r2SCAN+U+rVV10 run on BiO2 [C2/c, #15] finished: lattice thermal conductivity in its best direction at 300 K by the Boltzmann equation in r2SCAN+U = 6.58 W/(m K), rise in the lattice thermal conductivity in r2SCAN+U with dispersion forces at 300 K with one isotope of each element = 0.00 %